Simulation summary

| formula | functional | remark | result |
|---|---|---|---|
| PbI2 monolayer contacted by NbN(100) | r2SCAN+rVV10 | the sheet didn't stay whole | unrelaxed work of separation 0.791 J/m²; spacing 3.10 Å; work function of the contact 3.25 eV; change of vacuum level on adding the sheet 0.944 eV |
| PdSe2 monolayer contacted by W(100) | r2SCAN+rVV10 | the sheet didn't stay whole | unrelaxed work of separation 5.90 J/m²; spacing 1.88 Å; work function of the contact 4.19 eV; change of vacuum level on adding the sheet 0.901 eV |
| TiS3 monolayer contacted by Sn(100) | r2SCAN+rVV10 | - | unrelaxed work of separation 0.429 J/m²; spacing 3.31 Å; work function of the contact 4.20 eV; change of vacuum level on adding the sheet 0.770 eV |
| BiOI monolayer contacted by Bi(01-12) | r2SCAN+rVV10 | - | unrelaxed work of separation 0.268 J/m²; work function of the contact 4.186 eV; change of vacuum level on adding the sheet 0.235 eV |